Calculated properties

1. triclinic Hg3Ge3Si5O17 (P1, No. 1): DFT-r2SCAN ρ 4.47 g/cm3, energy above the convex hull of competing phases 34 meV/atom, cohesive energy (E_coh) 5.23 eV atom⁻¹
2. ZrTiN2Cl2 (P21/m), no spin: r2SCAN+rVV10 formation energy from the elements -1.99 eV atom⁻¹
3. trigonal GaAlN2 (P3m1, No. 156): HSE06@PBE calculated smallest direct gap 4.213 eV
4. monoclinic Cs3GaSe3 (P21/c, No. 14): r2SCAN+rVV10 ρ 4.52 g/cm3, energy above the convex hull of competing phases -20 meV/atom, cohesive energy (E_coh) 3.24 eV atom⁻¹
5. orthorhombic RbYCdN2 (P222, No. 16), under biaxial strain of +2.4% in the (100) plane, other dimensions fixed: DFT-PBEsol (remark: doubtful: the gap is so narrow that the bands may be inverted) reciprocal of the direction-averaged inverse hole effective mass 2.790 m0
6. cubic Cd4Al6O12S (I-43m, No. 217): DFT-r2SCAN net magnetization 0.00 μ_B/atom
7. triclinic (NO2)AgF4 (P-1, No. 2): DFT-HSE06 calculated band gap 3.56 eV
8. tetragonal Al3P2As (I-4m2, No. 119): DFT-r2SCAN (remark: doubtful) conduction-band effective mass 0.33 m0
9. LaVBN (P4/nmm): DFT-PBEsol lowest optical phonon frequency at Γ (imaginary shown as negative) 98.81 cm⁻¹
10. Nb3SeBr7 (P3m1): DFT-r2SCAN net magnetization 0.00 μ_B/atom
11. CsAlTe2 (I4/mcm): DFT-r2SCAN ρ 4.54 g/cm3, cohesive energy (E_coh) 3.19 eV atom⁻¹
12. orthorhombic ReCoB (Pnma, No. 62): DFT-r2SCAN ρ 14.49 g/cm3, energy above the convex hull of competing phases 27 meV/atom, cohesive energy (E_coh) 6.37 eV atom⁻¹, Fermi-level density of states 0.62 per eV per atom
13. Lu2Pd4ZnIn (P4/mmm): DFT-PBE ρ 10.84 g/cm3, energy above the convex hull of competing phases 18 meV/atom, cohesive energy (E_coh) 4.10 eV atom⁻¹, Fermi-level density of states 0.53 per eV per atom
14. rhombohedral Ti3Mo3Al2 (R32, No. 155): DFT-r2SCAN V/N 15.7 A^3/atom
15. beta-GaSe (P63/mmc), sheet, 3 layers: MACE-MPA-0+D3(BJ) (machine-learned potential) energy of cleavage 0.34 J/m^2
16. monoclinic BaBeSiO4 (Cm, No. 8): DFT-r2SCAN ρ 4.14 g/cm3, energy above the convex hull of competing phases 8 meV/atom, cohesive energy (E_coh) 6.31 eV atom⁻¹